GdHg(110) surface [No. 221], d_slab = 10.4 Å / HSE06 / electron work function 3.45 eV